compound & space group & theory & result \\
\hline
Rh3Ir2Pd intermetallic & P4/mmm, No. 123 & r2SCAN & interband ε_2 at 3 eV 15; interband ε_2 at 5 eV 4.3 \\
Ni2PTe2 & P63/mmc & r2SCAN+rVV10 & interband ε_2 at 0.5 eV 22; interband ε_2 at 0.75 eV 21; interband ε_2 at 1 eV 23; interband ε_2 at 1.25 eV 24; interband ε_2 at 1.5 eV 23; interband ε_2 at 2 eV 22 \\
Nb3N2 (niobium nitride) & R-3c, No. 167 & r2SCAN & interband ε_2 at 0.5 eV 35; interband ε_2 at 0.75 eV 27; interband ε_2 at 1 eV 30; interband ε_2 at 1.25 eV 37; interband ε_2 at 1.5 eV 31; interband ε_2 at 2 eV 23 \\
Ti8Ga2C3N3 & P-3m1 & r2SCAN & interband ε_2 at 0.5 eV 62; interband ε_2 at 0.75 eV 45; interband ε_2 at 1 eV 34; interband ε_2 at 1.25 eV 24; interband ε_2 at 1.5 eV 29; interband ε_2 at 2 eV 24 \\
Na2Po5 & C2/m, No. 12 & r2SCAN+rVV10 & interband ε_2 at 3 eV 8.3; interband ε_2 at 5 eV 4.8 \\
Y4CNS2 & P-3m1, No. 164 & r2SCAN & interband ε_2 at 3 eV 4.6; interband ε_2 at 5 eV 4.5 \\
Rb3Mn4F12 & Im-3m & r2SCAN+U & interband ε_2 at 0.5 eV 2.7; interband ε_2 at 0.75 eV 0.65; interband ε_2 at 1 eV 0.25; interband ε_2 at 1.25 eV 0.13; interband ε_2 at 1.5 eV 0.09; interband ε_2 at 2 eV 0.01 \\
TiPd4Cu5 intermetallic & P-1, No. 2 & r2SCAN & interband ε_2 at 0.5 eV 71; interband ε_2 at 0.75 eV 43; interband ε_2 at 1 eV 39; interband ε_2 at 1.25 eV 37; interband ε_2 at 1.5 eV 35; interband ε_2 at 2 eV 36 \\
Y2ScPt3Si4 (yttrium scandium platinum silicide) & P-4m2, No. 115 & r2SCAN & interband ε_2 at 3 eV 13; interband ε_2 at 5 eV 8.5 \\
MoPt6In & P4/mmm & r2SCAN & interband ε_2 at 0.5 eV 57; interband ε_2 at 0.75 eV 45; interband ε_2 at 1 eV 39; interband ε_2 at 1.25 eV 42; interband ε_2 at 1.5 eV 41; interband ε_2 at 2 eV 41 \\
Zr3Ni6Ga2 & Im-3m & r2SCAN & interband ε_2 at 3 eV 12; interband ε_2 at 5 eV 7.7 \\
Ca3Pt2As4 (calcium platinum arsenide) & C2/m, No. 12 & r2SCAN & interband ε_2 at 3 eV 12; interband ε_2 at 5 eV 6.6 \\
BaPd2Zn9 intermetallic & I4_1/amd, No. 141 & r2SCAN & interband ε_2 at 0.5 eV 144; interband ε_2 at 0.75 eV 75; interband ε_2 at 1 eV 41; interband ε_2 at 1.25 eV 30; interband ε_2 at 1.5 eV 26; interband ε_2 at 2 eV 18 \\
Y2AsO & Pmmn, No. 59 & r2SCAN & interband ε_2 at 3 eV 4.9; interband ε_2 at 5 eV 7.4 \\
Hf2BCl2 & R-3m, No. 166 & r2SCAN+rVV10 & interband ε_2 at 0.5 eV 0.00; interband ε_2 at 0.75 eV 0.00; interband ε_2 at 1 eV 0.04; interband ε_2 at 1.25 eV 0.63; interband ε_2 at 1.5 eV 3.1; interband ε_2 at 2 eV 4.2 \\
PtCu2 & I41/amd & r2SCAN & interband ε_2 at 3 eV 11; interband ε_2 at 5 eV 5.1 \\